DFT results

WMoSSe3 in P3m1, neutral Se vacancy (site 1 of 3), 24-atom cell | HSEsol | computed widest band gap in the vicinity of the Fermi level 0.422 eV | computed energy separation between the highest filled and lowest empty states 0.422 eV
CaPdF6 in R-3, Sc substituting for Ca, 1 in 4 | PBEsol | computed widest band gap in the vicinity of the Fermi level 1.086 eV | computed energy separation between the highest filled and lowest empty states 0.000 eV
2H-carborundum | HSE06@PBE | computed widest band gap in the vicinity of the Fermi level 3.202 eV | computed energy separation between the highest filled and lowest empty states 3.202 eV [expt.: band gap 3.33 eV (2H, indirect, exciton gap)]
orthorhombic Cd₃MnTe₄ in Pmm2, orthorhombic, bismuth at the tellurium position (next to 3 Cd and 1 Mn), 1/16 substitution | LDA | computed widest band gap in the vicinity of the Fermi level 0.425 eV | computed energy separation between the highest filled and lowest empty states 0.000 eV